AlRh3Ir8V12O48 (C2/m) by r2SCAN+U => total spin moment per formula unit 0.00 μB
C6H18Cr2N12 (R-3) by TASK (remark: another spin order may be lower) => total spin moment per formula unit 6.01 μB
Rb2Pt2In (Immm) by r2SCAN+rVV10 => total spin moment per formula unit 0.00 μB
Cu2SnO5 (P1) by r2SCAN+rVV10 => total spin moment per formula unit 0.00 μB
LaRh2B2 (Fddd) by DFT-r2SCAN => total spin moment per formula unit 0.00 μB
Cs2ThB6O12 (R-3) by r2SCAN+rVV10 => total spin moment per formula unit 0.00 μB
Ni3Fe (P4/nmm) by SOGGA (remark: another spin order may be lower) => total spin moment per formula unit 4.38 μB
Cu4Ga3AlTe8 (C2) by r2SCAN+rVV10 => total spin moment per formula unit 0.00 μB